| formula | space group | functional | reflectance (λ = 450 nm) [%] | reflectance (λ = 550 nm) [%] | reflectance (λ = 633 nm) [%] | reflectance (λ = 650 nm) [%] |
|---|---|---|---|---|---|---|
| Zr₈Cu₃Zn | P4/mmm, tetragonal | r2SCAN | 61 | 57 | 56 | 57 |
| La₄PtAu₃ | Pmm2, orthorhombic | r2SCAN | 37 | 53 | 61 | 61 |
| CuPtSbS₂ | Cmc2₁, orthorhombic | r2SCAN | 37 | 40 | 43 | 44 |
| La₃NiPt₂ZnSn₂ | Amm2, orthorhombic | r2SCAN | 46 | 49 | 56 | 56 |
| YPd₄CuGa₂ | R3̄m, rhombohedral | r2SCAN | 49 | 51 | 61 | 64 |
| Zr6CoPd2 | P-62m | r2SCAN | 54 | 61 | 60 | 61 |
| ZnNb₆S₈ | P3̄, trigonal | r2SCAN | 44 | 44 | 40 | 40 |
| Rb₂Tl₂Te₃ | C2/m, monoclinic | r2SCAN+rVV10 | 20 | 36 | 48 | 49 |
| MgZr₅In₆ | C2/m, monoclinic | r2SCAN | 48 | 49 | 51 | 51 |
| Na₂SrSn₄ | C2/c, monoclinic | r2SCAN | 55 | 52 | 52 | 52 |
| HoPd₂Si | Pnma, orthorhombic | r2SCAN | 47 | 53 | 53 | 52 |
| MoAs | P6̄m2, hexagonal | r2SCAN | 51 | 46 | 47 | 49 |
| V2AuGa | P4/nmm | r2SCAN | 55 | 53 | 49 | 49 |
| La₂ScMg | P4/mmm, tetragonal | r2SCAN | 58 | 59 | 65 | 66 |
| Hf₃Ru₄Ga | R3̄m, rhombohedral | r2SCAN | 49 | 46 | 47 | 49 |
| ReIr | P6̄m2, hexagonal | r2SCAN | 68 | 58 | 52 | 51 |